First-principles data

Mn2Co2Al4B (P4/mmm) by r2SCAN (remark: not an altermagnet) → spin polarisation of a current along its best direction 0.00 %, largest altermagnetic splitting 0.00 eV, mean altermagnetic splitting 0.000 eV
FeIr (P63/mmc) by r2SCAN → spin polarisation of a current along its best direction 0.00 %, largest altermagnetic splitting 0.59 eV, mean altermagnetic splitting 0.092 eV, lead of the best altermagnetic order over the best other 46.6 meV per magnetic atom
O4RuV (I41md, No. 109) by r2SCAN+U (remark: not an altermagnet) → spin polarisation of a current along its best direction 0.00 %, largest altermagnetic splitting 0.00 eV, mean altermagnetic splitting 0.000 eV
Mn2ZnSb2 (Amm2) by r2SCAN (remark: not an altermagnet) → spin polarisation of a current along its best direction 0.00 %, largest altermagnetic splitting 0.00 eV, mean altermagnetic splitting 0.000 eV